First-principles data

compound & space group & method & result \\
\hline
trigonal Ge6SiSn5 & P31m & GFN1-xTB (tight binding) & unit-cell volume (12 atoms) 326.0 Å³ \\
cubic AlGeTa6 & Pm-3 & BEEF-vdW & unit-cell volume 140.1 Å³; number of formula units Z 1 \\